Computed values

| Crystal | Space group | Theory | Result |
|---|---|---|---|
| tetragonal Lu4Au3Li | P4/mmm | DFT (r2SCAN) | unit cell volume (8 atoms) 176.3 Å³ |
| orthorhombic CdHg2S2Se | Cmc2_1 | Stillinger-Weber (force field) | unit cell volume 623.2 Å³; number of formula units Z 4; volume per atom 25.96 Å³ |
| CrNb3Se6 | P1 | DFT (r2SCAN) | unit cell volume 210.4 Å³; number of formula units Z 1; volume per atom 21.04 Å³ |
| cubic LaSn | Pm-3m | PBEsol+U | unit cell volume 59.47 Å³; number of atoms in the cell 2 |
| monoclinic TlBi24Ga7O48 | Cm | r²SCANh | unit cell volume 2483 Å³; number of formula units Z 2 |
| tetragonal HfTaC2 | P4/mmm | DFT (LDA) | unit cell volume 45.20 Å³; number of formula units Z 1 |
| trigonal BaSi2 | P-3m1 | HSEsol | unit cell volume (Z = 1) 74.07 Å³ |
| orthorhombic Cu2GeSe3 (copper germanium selenide) | Pnma | hybrid DFT (HSE06) | unit cell volume (Z = 4) 541.4 Å³ |
| CuAu-ordered InGaSb2 | P-4m2 | MACE-MPA-0+D3(BJ) (machine-learned potential) | unit cell volume 126.5 Å³; number of formula units Z 1 |
| cubic Nb3Rh | Pm-3n | DFT (LDA) | unit cell volume (Z = 2) 130.8 Å³ |
| anatase titanium dioxide | - | PET-OMat-S+D3(BJ) (machine-learned potential) | unit cell volume (12 atoms) 137.9 Å³ |
| monoclinic NbP4 | C2/c | DFT (r2SCAN) | unit cell volume 348.6 Å³; number of formula units Z 4; volume per atom 17.43 Å³ |